compound & space group & system & method & remark & result \\
\hline
Y2Pt6Ga & C2/m & - & r²SCAN & - & bulk modulus B 170 GPa \\
film of HfSi on Si(111), with interfacial As & - & - & r2SCAN with HSE06 band edges & this method failed its lab check & electron barrier height 0.11 eV; hole barrier height 1.01 eV \\
Ba2MnTiO6 & Fm-3m, #225 & - & r2SCAN+U & - & energy separation to the next valence band of the same spin 0.00 eV \\
CrTeSe & P3m1 & - & r2SCAN with spin–orbit coupling & - & magnetic polarization J (spin only) 0.42 T \\
TiPdGe & P-62m, #189 & - & r2SCAN+DMFT at 600 K with a fixed double counting, paramagnetic & - & band gap of the paramagnetic state from DMFT 0.0 eV; m*/m_band (DMFT) 1.20; linear specific-heat coefficient γ (DMFT, per f.u.) 1.8 mJ/(mol K²); largest DMFT instantaneous on-site magnetic moment (z component) 1.59 μ_B; largest long-lived local moment along one axis in paramagnetic DMFT 0.10 μ_B \\
Pb3ZnS4 & P-43m, #215 & - & HSE06 & - & electron band mass 0.32 m₀ \\
GaAlAs2 & P1, #1 & Te-on-As substitution (Te_{As}) (site 1 of 6), 1 in 12 & MACE-MPA-0 (machine-learned potential) & - & substitution energy E_sub 0.3 eV \\
Lu6Ge4O17 & P2/c, #13 & Sb-on-Ge substitution (Sb_{Ge}), site 4g at 0.28 0.08 0.23 & HSE06 & - & (+1/−1) level relative to the valence band maximum 3.53 eV; (+1/−1) level's depth below the conduction band minimum 1.84 eV \\
RbPm(SeO4)2 & P-3, #147 & - & HSE06 & 4f levels left out & calculated minimum vertical gap between the valence and conduction bands 6.12 eV \\
Sr2ScGaS5 & Cmc21, #36 & N-on-S substitution (N_{S}), site 4a at 0 0.05 0.64 & r2SCAN with HSE06 band edges & - & emission bandwidth at 300 K for electron capture by a center of charge 0 0.49 eV \\
CaSc(BO3)2 & R-3, #148 & - & r²SCAN & - & reflectance at a wavelength of 450 nm 4 %; reflectance at a wavelength of 550 nm 4 %; reflectance at a wavelength of 633 nm 7 %; reflectance at a wavelength of 650 nm 7 % \\
Co/a-ZrO2 interface & - & - & r2SCAN with HSE06 band edges & a learned potential made the glass; doubtful & hole barrier height 3.54 eV \\
low quartz (silicon dioxide) & - & interstitial Li atom (Li_{i}) & HSE06 & the host may rearrange around Li_i(-1) & (+1/−1) level relative to the valence band maximum 6.76 eV; (+1/−1) level's depth below the conduction band minimum 1.02 eV \\
Ti8Ga2C3N3 & P-3m1 & - & r²SCAN & - & reflectance at a wavelength of 450 nm 47 %; reflectance at a wavelength of 550 nm 54 %; reflectance at a wavelength of 633 nm 61 %; reflectance at a wavelength of 650 nm 60 % \\
Ac2CuCoO6 & C2/m & - & r2SCAN+U & - & E above hull 0.0 meV atom⁻¹; mass density 9.17 g/cm³; heat of formation with spin-orbit effects included -2.452 eV atom⁻¹ \\
Ca3CdO4 & Cmmm, #65 & - & LC-ωPBE & - & calculated bandgap 9.6 eV \\
Y3ScS6 & R-3, #148 & - & r²SCAN & - & average phonon frequency of the Y atoms 145 cm^-1; average phonon frequency of the Sc atoms 211 cm^-1; average phonon frequency of the S atoms 230 cm^-1 \\
PdSi2 & I4/mmm & - & RPA@r2SCAN & - & structural energy difference relative to the C2/m form 247.6 meV atom⁻¹ \\
Mn5Pt6Al & Cmmm & - & r²SCAN & - & electric field gradient V_zz at Al 0.41 ×10²¹ V/m²; asymmetry parameter of the electric field gradient at Al 0.52; absolute value of the nuclear quadrupole coupling constant of aluminum 1.44 MHz; highest ν_NQR(Al) 0.412 MHz \\
SrBi2Nb2O9 & Cmc21 & at 300 K & r²SCAN & - & κ_lat (a axis) 0.97 W/m·K; lattice thermal conductivity along [010] 1.5 W/m·K; lattice thermal conductivity along the c axis 1.6 W/m·K \\
CaSeO3·6H2O & R3 & - & r2SCAN+rVV10 shifted to the HSE06 gap & - & n(0) 1.55; electronic part of the relative permittivity (ε_el) 2.40; refractive index at 589 nm 1.57; birefringence Δn at long wavelengths 0.060; Δn(589 nm) 0.063; Abbe number 55 \\
MnNiSTe & R3m, #160 & 2D form, 2 layers & rVV10 & - & magnetic moment 0.8 μB/atom \\
Ag4Zn2Ga & Cmmm, #65 & - & r²SCAN & - & width of the hyperbolic frequency range 0.00 eV; average interband dielectric loss factor ε″ over the 800–2500 nm band 37 \\
MgAl2I8 & C2/m, #12 & - & r2SCAN+rVV10 & - & VB1–VB2 splitting 0.03 eV \\
V6MoFe & Pm-3 & neutral Fe vacancy, 32-atom cell, from the pure elements & PBEsol & - & defect formation enthalpy ΔH_f 3.8 eV \\
CoFeAlO4 & P41, #76 & - & r2SCAN+U & - & electric field gradient V_zz at Al -0.38 ×10²¹ V/m²; asymmetry parameter of the electric field gradient at Al 0.90; absolute value of the nuclear quadrupole coupling constant of aluminum 1.33 MHz; highest ν_NQR(Al) 0.358 MHz \\
double perovskite Sr2ScTaO6 & P21/c, #14 & F-on-O substitution (F_{O}), site 4e at 0.2 0.01 0.26, in the growth that favours it most & r2SCAN with HSE06 band edges & further charges may be stable & E_form (E_F at midgap) -0.86 eV \\
SrLa2SnO & P4/mmm & - & r2SCAN+rVV10 & - & ρ × λ (worst axis) 15.5 ×10⁻¹⁶ Ω m² \\
PdPt2In2 & C2/c, #15 & - & r²SCAN & - & average Pd Bader charge -0.33 e; average Pt Bader charge -0.71 e; average In Bader charge 0.87 e \\
La2PtAgZn & P21/m, #11 & - & r²SCAN & - & absorption cross section per unit volume of a small sphere in water from 400 to 700 nm 24 μm²/μm³; absorption cross section per unit volume of a small sphere in water from 700 to 1350 nm 5.4 μm²/μm³ \\
Sr2Mn(BO3)2 & C2/m, #12 & - & r2SCAN+U & - & √⟨u_a²⟩ of Sr at 298 K 0.073 angstrom; rms displacement of Sr along the b axis at 298 K 0.085 angstrom; root-mean-square displacement of strontium along the c axis at 298 K 0.090 angstrom; √⟨u_a²⟩ of Mn at 298 K 0.085 angstrom; rms displacement of Mn along the b axis at 298 K 0.074 angstrom; root-mean-square displacement of manganese along the c axis at 298 K 0.078 angstrom \\
PbZn3Se2STe & Cm, #8 & - & LDA & without LO-TO splitting & highest Γ-point phonon frequency 299 cm^-1 \\